We ran DFT-r2SCAN on Ba2Pd6ZnSn (space group C2/m) and found that its Drude plasma frequency is 3.01 eV, its RMS Fermi velocity is 5.20 ×10⁵ m/s, its ρλ is 29.2 ×10⁻¹⁶ Ω m², its ħω_p,min is 2.49 eV, its maximum plasma frequency is 3.36 eV and its ρ_0λ along the best axis is 23.7 ×10⁻¹⁶ Ω m².

We ran r²SCAN+rVV10 on La4ZnSe2S (space group P2/m) and found that its Drude plasma frequency is 2.34 eV, its RMS Fermi velocity is 3.53 ×10⁵ m/s, its ρλ is 33.7 ×10⁻¹⁶ Ω m², its ħω_p,min is 1.97 eV, its maximum plasma frequency is 2.88 eV and its ρ_0λ along the best axis is 23.8 ×10⁻¹⁶ Ω m².

When Mg2AuGa (space group Fm-3m) is calculated with DFT-r2SCAN, the Drude plasma frequency is 9.13 eV, the RMS Fermi velocity is 13.5 ×10⁵ m/s and the ρλ is 8.27 ×10⁻¹⁶ Ω m².

We ran DFT-r2SCAN on ScZrPt2Sn2 (space group R3m) and found that its Drude plasma frequency is 2.64 eV, its RMS Fermi velocity is 3.35 ×10⁵ m/s, its ρλ is 25.2 ×10⁻¹⁶ Ω m², its ħω_p,min is 2.28 eV, its maximum plasma frequency is 2.80 eV and its ρ_0λ along the best axis is 22.0 ×10⁻¹⁶ Ω m².

When Ti2Rh (space group Cmcm) is calculated with DFT-r2SCAN, the Drude plasma frequency is 3.82 eV, the RMS Fermi velocity is 3.32 ×10⁵ m/s, the ρλ is 11.9 ×10⁻¹⁶ Ω m², the ħω_p,min is 2.65 eV, the maximum plasma frequency is 4.63 eV and the ρ_0λ along the best axis is 8.24 ×10⁻¹⁶ Ω m².

We ran DFT-r2SCAN on Ba2RhO4 (space group I41/acd) and found that its Drude plasma frequency is 2.09 eV, its RMS Fermi velocity is 2.68 ×10⁵ m/s, its ρλ is 32.5 ×10⁻¹⁶ Ω m², its ħω_p,min is 0.27 eV, its maximum plasma frequency is 2.55 eV and its ρ_0λ along the best axis is 21.8 ×10⁻¹⁶ Ω m².

When Y3Ag4Zn2 (space group Amm2) is calculated with DFT-r2SCAN, the Drude plasma frequency is 4.20 eV, the RMS Fermi velocity is 4.65 ×10⁵ m/s, the ρλ is 14.0 ×10⁻¹⁶ Ω m², the ħω_p,min is 3.47 eV, the maximum plasma frequency is 5.14 eV and the ρ_0λ along the best axis is 8.81 ×10⁻¹⁶ Ω m².

We ran DFT-r2SCAN on Y2Pd2Al (space group C2/c) and found that its Drude plasma frequency is 3.05 eV, its RMS Fermi velocity is 3.56 ×10⁵ m/s, its ρλ is 20.2 ×10⁻¹⁶ Ω m², its ħω_p,min is 2.42 eV, its maximum plasma frequency is 3.64 eV and its ρ_0λ along the best axis is 15.0 ×10⁻¹⁶ Ω m².

When Hf2O (space group Pnnm) is calculated with DFT-r2SCAN, the Drude plasma frequency is 3.16 eV, the RMS Fermi velocity is 4.94 ×10⁵ m/s, the ρλ is 25.5 ×10⁻¹⁶ Ω m², the ħω_p,min is 2.47 eV, the maximum plasma frequency is 3.69 eV and the ρ_0λ along the best axis is 19.4 ×10⁻¹⁶ Ω m².

We ran DFT-r2SCAN on Sc5Ge2Te2 (space group Cmce) and found that its Drude plasma frequency is 1.82 eV, its RMS Fermi velocity is 2.05 ×10⁵ m/s, its ρλ is 33.0 ×10⁻¹⁶ Ω m², its ħω_p,min is 1.79 eV, its maximum plasma frequency is 1.86 eV and its ρ_0λ along the best axis is 32.0 ×10⁻¹⁶ Ω m².

We ran DFT-r2SCAN on YSc2Al3 (space group P4/mmm) and found that its Drude plasma frequency is 3.39 eV, its RMS Fermi velocity is 4.88 ×10⁵ m/s, its ρλ is 22.0 ×10⁻¹⁶ Ω m², its ħω_p,min is 2.99 eV, its maximum plasma frequency is 3.57 eV and its ρ_0λ along the best axis is 20.0 ×10⁻¹⁶ Ω m².

We ran DFT-r2SCAN on La2Pt2Ge (space group Immm) and found that its Drude plasma frequency is 3.08 eV, its RMS Fermi velocity is 5.33 ×10⁵ m/s, its ρλ is 29.0 ×10⁻¹⁶ Ω m², its ħω_p,min is 2.63 eV, its maximum plasma frequency is 3.64 eV and its ρ_0λ along the best axis is 22.6 ×10⁻¹⁶ Ω m².

When Sc2MgHfRh4 (space group R-3m) is calculated with DFT-r2SCAN, the Drude plasma frequency is 3.81 eV, the RMS Fermi velocity is 6.24 ×10⁵ m/s, the ρλ is 22.8 ×10⁻¹⁶ Ω m², the ħω_p,min is 3.69 eV, the maximum plasma frequency is 3.87 eV and the ρ_0λ along the best axis is 22.1 ×10⁻¹⁶ Ω m².

We ran DFT-r2SCAN on La3RhIn2Al3 (space group P-62m) and found that its Drude plasma frequency is 2.47 eV, its RMS Fermi velocity is 3.08 ×10⁵ m/s, its ρλ is 27.9 ×10⁻¹⁶ Ω m², its ħω_p,min is 1.82 eV, its maximum plasma frequency is 2.74 eV and its ρ_0λ along the best axis is 22.5 ×10⁻¹⁶ Ω m².

We ran DFT-r2SCAN on ScPt9Sn2 (space group P4/mmm) and found that its Drude plasma frequency is 2.66 eV, its RMS Fermi velocity is 3.07 ×10⁵ m/s, its ρλ is 22.8 ×10⁻¹⁶ Ω m², its ħω_p,min is 2.57 eV, its maximum plasma frequency is 2.70 eV and its ρ_0λ along the best axis is 22.3 ×10⁻¹⁶ Ω m².

We ran DFT-r2SCAN on Nd2Co12P7 (space group P-6) and found that its Drude plasma frequency is 1.53 eV, its RMS Fermi velocity is 1.66 ×10⁵ m/s, its ρλ is 40.5 ×10⁻¹⁶ Ω m², its ħω_p,min is 1.34 eV, its maximum plasma frequency is 1.85 eV and its ρ_0λ along the best axis is 29.1 ×10⁻¹⁶ Ω m².

We ran DFT-r2SCAN on Ru9Al3B8 (space group P-62m) and found that its Drude plasma frequency is 3.21 eV, its RMS Fermi velocity is 3.74 ×10⁵ m/s, its ρλ is 18.5 ×10⁻¹⁶ Ω m², its ħω_p,min is 1.46 eV, its maximum plasma frequency is 5.17 eV and its ρ_0λ along the best axis is 7.05 ×10⁻¹⁶ Ω m².

When Y2NiPt4Ga3 (space group P-4m2) is calculated with DFT-r2SCAN, the Drude plasma frequency is 3.85 eV, the RMS Fermi velocity is 4.60 ×10⁵ m/s, the ρλ is 16.1 ×10⁻¹⁶ Ω m², the ħω_p,min is 3.08 eV, the maximum plasma frequency is 4.18 eV and the ρ_0λ along the best axis is 13.8 ×10⁻¹⁶ Ω m².

We ran DFT-r2SCAN on Ta6NiSn2 (space group P-62m) and found that its Drude plasma frequency is 2.50 eV, its RMS Fermi velocity is 3.00 ×10⁵ m/s, its ρλ is 24.8 ×10⁻¹⁶ Ω m², its ħω_p,min is 1.96 eV, its maximum plasma frequency is 3.33 eV and its ρ_0λ along the best axis is 13.6 ×10⁻¹⁶ Ω m².

When Hf2SnC (space group R3m) is calculated with DFT-r2SCAN, the Drude plasma frequency is 5.29 eV, the RMS Fermi velocity is 7.56 ×10⁵ m/s, the ρλ is 14.5 ×10⁻¹⁶ Ω m², the ħω_p,min is 3.16 eV, the maximum plasma frequency is 6.08 eV and the ρ_0λ along the best axis is 11.2 ×10⁻¹⁶ Ω m².

We ran DFT-r2SCAN on Mg5In2Sn (space group I4/mmm) and found that its Drude plasma frequency is 6.92 eV, its RMS Fermi velocity is 10.5 ×10⁵ m/s, its ρλ is 11.5 ×10⁻¹⁶ Ω m², its ħω_p,min is 5.87 eV, its maximum plasma frequency is 7.39 eV and its ρ_0λ along the best axis is 10.4 ×10⁻¹⁶ Ω m².

When Sc2MgPt2 (space group Immm) is calculated with DFT-r2SCAN, the Drude plasma frequency is 4.29 eV, the RMS Fermi velocity is 4.09 ×10⁵ m/s, the ρλ is 12.4 ×10⁻¹⁶ Ω m², the ħω_p,min is 2.91 eV, the maximum plasma frequency is 5.94 eV and the ρ_0λ along the best axis is 7.16 ×10⁻¹⁶ Ω m².

When Cu3Se2Cl2 (space group P2/m) is calculated with DFT-r2SCAN, the Drude plasma frequency is 2.11 eV, the RMS Fermi velocity is 3.01 ×10⁵ m/s, the ρλ is 35.8 ×10⁻¹⁶ Ω m², the ħω_p,min is 1.29 eV, the maximum plasma frequency is 2.94 eV and the ρ_0λ along the best axis is 21.8 ×10⁻¹⁶ Ω m².

When TaVRu2 (space group P4/mmm) is calculated with DFT-r2SCAN, the Drude plasma frequency is 5.60 eV, the RMS Fermi velocity is 4.49 ×10⁵ m/s, the ρλ is 8.03 ×10⁻¹⁶ Ω m², the ħω_p,min is 4.67 eV, the maximum plasma frequency is 6.01 eV and the ρ_0λ along the best axis is 7.10 ×10⁻¹⁶ Ω m².

We ran DFT-r2SCAN on Sr2Ni4SnSb3 (space group P-4m2) and found that its Drude plasma frequency is 4.27 eV, its RMS Fermi velocity is 5.18 ×10⁵ m/s, its ρλ is 14.4 ×10⁻¹⁶ Ω m², its ħω_p,min is 3.07 eV, its maximum plasma frequency is 4.75 eV and its ρ_0λ along the best axis is 11.8 ×10⁻¹⁶ Ω m².

We ran DFT-r2SCAN on YHfCu2Sn2 (space group P-3m1) and found that its Drude plasma frequency is 3.53 eV, its RMS Fermi velocity is 5.48 ×10⁵ m/s, its ρλ is 22.1 ×10⁻¹⁶ Ω m², its ħω_p,min is 1.99 eV, its maximum plasma frequency is 4.09 eV and its ρ_0λ along the best axis is 16.7 ×10⁻¹⁶ Ω m².

We ran DFT-r2SCAN on LaMnAs2 (space group I4/mmm) and found that its Drude plasma frequency is 2.98 eV, its RMS Fermi velocity is 3.18 ×10⁵ m/s, its ρλ is 26.3 ×10⁻¹⁶ Ω m², its ħω_p,min is 1.06 eV, its maximum plasma frequency is 3.58 eV and its ρ_0λ along the best axis is 19.9 ×10⁻¹⁶ Ω m².

When Ru2RhGa3 (space group Cmmm) is calculated with DFT-r2SCAN, the Drude plasma frequency is 5.97 eV, the RMS Fermi velocity is 5.83 ×10⁵ m/s, the ρλ is 9.82 ×10⁻¹⁶ Ω m², the ħω_p,min is 5.46 eV, the maximum plasma frequency is 6.33 eV and the ρ_0λ along the best axis is 8.28 ×10⁻¹⁶ Ω m².

We ran DFT-r2SCAN on Sc3Zr2TiN6 (space group C2/m) and found that its Drude plasma frequency is 5.16 eV, its RMS Fermi velocity is 6.34 ×10⁵ m/s, its ρλ is 12.3 ×10⁻¹⁶ Ω m², its ħω_p,min is 4.75 eV, its maximum plasma frequency is 5.37 eV and its ρ_0λ along the best axis is 11.1 ×10⁻¹⁶ Ω m².

We ran DFT-r2SCAN on Pd4Pt4Bi (space group I4/mmm) and found that its Drude plasma frequency is 4.68 eV, its RMS Fermi velocity is 3.80 ×10⁵ m/s, its ρλ is 9.57 ×10⁻¹⁶ Ω m², its ħω_p,min is 4.45 eV, its maximum plasma frequency is 5.12 eV and its ρ_0λ along the best axis is 7.99 ×10⁻¹⁶ Ω m².

When Ti8Bi2Te (space group C2/m) is calculated with DFT-r2SCAN, the Drude plasma frequency is 1.20 eV, the RMS Fermi velocity is 1.37 ×10⁵ m/s, the ρλ is 50.3 ×10⁻¹⁶ Ω m², the ħω_p,min is 0.91 eV, the maximum plasma frequency is 1.43 eV and the ρ_0λ along the best axis is 38.5 ×10⁻¹⁶ Ω m².

We ran DFT-r2SCAN on VCu (space group P21/m) and found that its Drude plasma frequency is 3.39 eV, its RMS Fermi velocity is 3.34 ×10⁵ m/s, its ρλ is 14.9 ×10⁻¹⁶ Ω m², its ħω_p,min is 3.01 eV, its maximum plasma frequency is 3.79 eV and its ρ_0λ along the best axis is 12.0 ×10⁻¹⁶ Ω m².